Calculated properties

1. monoclinic AsAuOS in P21, No. 4: DFT-r2SCAN m*_DOS (electrons) 2.4 mₑ, N_c at 300 K 9.2e+19 cm^-3, E_CB2 − E_CB1 0.00 eV, effective mass (holes) 3.5 mₑ, hole DOS effective mass 4.6 mₑ, effective density of states for holes at T = 300 K 2.5e+20 cm^-3
2. PrRu2Si2 in I4/mmm, (001) surface: DFT-r2SCAN E_vac − E_F 2.08 eV
3. orthorhombic GdIPo in Pmmn, No. 59: r2SCAN+rVV10 hole DOS effective mass 1.3 mₑ, effective density of states for holes at T = 300 K 3.8e+19 cm^-3, ΔE to next VB (same spin) 0.21 eV
4. tetragonal CuNi3 (100) surface in P4/mmm, No. 123, outermost layer NiCu, subsurface 2 Ni and, on the other side, outermost layer 2 Ni, subsurface NiCu: DFT-r2SCAN γ_avg 2.38 J/m^2, isotropic part of the mean tensile surface stress 1.8 N/m
5. triclinic GaLi2O4V in P-1, No. 2: DFT-HSE06 magnitude of the largest V magnetic moment within atomic spheres 1.54 μB
6. Sc3AlGaN5 in Imm2: DFT-HSE06 volume 10.4 Å^3/atom
7. Ca6GaN5 in P63/mcm, interstitial H: DFT-HSE06 ε(+1/0) − E_v 1.60 eV, E_c − ε(+1/0) 0.03 eV
8. rhombohedral Al3GaO6 (0001) surface in R-3, No. 148: DFT-r2SCAN (remark: from the mean of two faces 0.6 eV apart) depth of the valence band maximum below the vacuum level in semilocal DFT 6.84 eV, surface electron affinity (semilocal DFT) 1.01 eV
9. tetragonal AuHfPt2 in P4/mmm, No. 123: DFT-r2SCAN interband ε_2 averaged over 800–2500 nm 8.9
10. a-Fe0.76Co0.12B0.12: DFT-r2SCAN (remark: a learned potential made the glass) vibrational specific heat (harmonic, T = 500 K) 0.469 J/g·K, vibrational specific heat (harmonic, T = 600 K) 0.475 J/g·K
11. monoclinic GaNi6Rh in C2/m, No. 12: DFT-r2SCAN ħω_p 4.74 eV, rms electron group velocity at E_F 3.07 ×10⁵ m/s, ρλ 9.59 ×10⁻¹⁶ Ω m², lowest Drude plasma frequency 4.32 eV, maximum Drude plasma frequency 4.98 eV, figure of merit ρλ along the optimal transport axis 8.49 ×10⁻¹⁶ Ω m²
12. rhombohedral Ca3Sc3Te8Y in R-3m, No. 166: r2SCAN+rVV10 Fermi-level density of states 0.38 per eV per atom
13. Sc3CuO6 in P-1, +1.5% biaxial strain in the (010) plane: DFT-r2SCAN frequency of the lowest Γ-point optical mode (negative values denote imaginary frequencies) 157.1 cm-1
14. NaGaTe2 in I4/mcm: PET-MAD-S 1.6 (machine-learned potential) arithmetic mean of the Voigt and Reuss shear moduli 10.95 GPa, aggregate Young's modulus Y (VRH) 28.72 GPa, elastic constant C11 32.67 GPa, elastic constant C12 27.16 GPa, elastic constant C13 9.89 GPa, elastic constant C33 73.39 GPa
15. WS2/Bi2Te2S heterobilayer: HSE06 with r2SCAN's spin-orbit shift theoretical band gap of WS2 2.04 eV
16. monoclinic O3PdTe in P21/m, No. 11, (001) in-plane biaxial strain of -1%: rVV10 frequency of the lowest Γ-point optical mode (negative values denote imaginary frequencies) 84.41 cm-1
17. tetragonal O3SrTi in I4/mcm, No. 140, migration of the antimony interstitial, +3 charge state: DFT-r2SCAN (remark: At the highest saddle the closed shell isn't the lowest electronic state) migration energy (E_m) for three-dimensional transport 2.19 eV
18. Gd5V2O12 in C2, (100) surface, ending in 2 Gd over 4 O, from the bulk band edges: DFT-HSE06 surface IP 3.93 eV
19. hexagonal AlBeLa3O7 in P63, No. 173: DFT-HSE06 theoretical band gap 6.10 eV
20. trigonal BaCs3F9Mg2 in P-3m1, No. 164: r2SCAN shifted to the HSE06 gap energy at which direct absorption first reaches 1 per micrometre 9.02 eV, theoretical offset of the absorption onset above the band gap 0.20 eV, energy at which direct absorption first reaches 10 per micrometre 9.67 eV, α_dir(589 nm) 0.00 per μm, ideal solar conversion efficiency of a 0.5 micron thick PV cell without phonon-assisted absorption 0.0 %
21. SrCa2As2P in Amm2: PET-OMAD-S (machine-learned potential) transverse elastic wave velocity in the polycrystal 2.719 km s⁻¹, Debye temperature from elastic wave velocities 303.0 K
22. monoclinic CsLaO12P4 (10-2) surface in P21, No. 4, outermost layer half a layer of O, subsurface O: DFT-r2SCAN theoretical band gap at the surface 5.38 eV
23. orthorhombic Fe2GdO6Y in Pmc21, No. 26: DFT-HSE06 theoretical minimum direct band gap 3.65 eV
24. rhombohedral O2SrTl2 in R-3m, No. 166: r2SCAN+rVV10 m*_DOS (electrons) 0.28 mₑ, N_c at 300 K 3.7e+18 cm^-3, E_CB2 − E_CB1 3.62 eV, effective mass (holes) 0.86 mₑ, hole DOS effective mass 4.8 mₑ, effective density of states for holes at T = 300 K 2.6e+20 cm^-3